| Crystal | Space group | Functional | Result |
|---|---|---|---|
| Ba7ZnSn12O32 | #8 | r2SCANh | unit cell volume 1670 Å³; number of atoms in the cell 104 |
| NbIr2Al5 | #139 | r2SCAN | unit cell volume (16 atoms) 238.3 Å³ |
| rock-salt GaN | Fm-3m | PBE | unit cell volume 77.80 Å³; number of atoms in the cell 8; volume per atom 9.725 Å³ |
| LiBiSe3 | #167 | r2SCAN | unit cell volume (hexagonal axes, Z = 6) 765.7 Å³ |
| Pd3InSn2 | #191 | MACE-MPA-0 (machine-learned potential) | unit cell volume (Z = 1) 127.1 Å³ |
| C10H6As4S4 | #69 | r2SCAN+D3(BJ) | unit cell volume (Z = 4) 1579 Å³ |
| ZnSiN2 | #160 | PBE | unit cell volume (hexagonal axes, Z = 3) 129.5 Å³; volume per atom 10.79 Å³ |
| MnCo2Ga4 | P4/mmm | PBEsol | unit cell volume 90.67 Å³; number of atoms in the cell 7 |
| Sc4GaN5 | #12 | PET-MAD-S 1.6 (machine-learned potential) | unit cell volume 219.0 Å³; number of formula units Z 2 |
| Be2GeSiAs4 | #1 | PET-OMAD-S (machine-learned potential) | unit cell volume 307.4 Å³; number of atoms in the cell 16; volume per atom 19.21 Å³ |
| CsBrO4 | I41/amd | r2SCAN | unit cell volume 485.8 Å³; number of atoms in the cell 24 |
| anatase HfO2 | - | PET-OMat-S+D3(BJ) (machine-learned potential) | unit cell volume 167.7 Å³; number of formula units Z 4 |
| Pd2InGa | #194 | r2SCAN | unit cell volume 137.2 Å³; number of formula units Z 2 |
| Lu2NiAl4Si2 | #139 | MACE-MPA-0 (machine-learned potential) | unit cell volume 314.0 Å³; number of atoms in the cell 18 |
| ordered Mg0.5Zn0.5Se | #166 | r2SCAN | unit cell volume (hexagonal axes) 235.8 Å³; number of atoms in the cell 12; volume per atom 19.65 Å³ |
| K2CuNbSe4 | #70 | r2SCAN | unit cell volume 1888 Å³; number of formula units Z 8 |